ilmenite TiSnO3; the Wannier-Mott model (on r²SCAN's masses and permittivity) (remark: by the Wannier-Mott model); computed Eb of the optical-gap exciton 0.17 eV